DFT results

At the DFT-r2SCAN level, MgAg5Sn (C2/c) shows an Ag-4d N(EF) per eV per Ag atom of 0.039, a Sn-5s N(EF) per eV per Sn atom of 0.068 and a Sn-5p N(EF) per eV per Sn atom of 0.56. According to DFT-r2SCAN, Ga5Al3As8 (R3m) (-0.5% [11-20] uniaxial strain) has an electron effective mass m* of 0.08 m_e. According to DFT-r2SCAN, Ba10Ta10O21N9 (Pmmm) has a N 2p orbital occupancy per atom of 4.3 and an occupied N 2p band center relative to the Fermi level of -2.83 eV. According to DFT-r2SCAN, Ti3Nb2Pt (Cmmm) has a Ti-3d N(EF) per eV per Ti atom of 1.08, a Nb-4d N(EF) per eV per Nb atom of 1.01 and a Pt-5d N(EF) per eV per Pt atom of 0.18.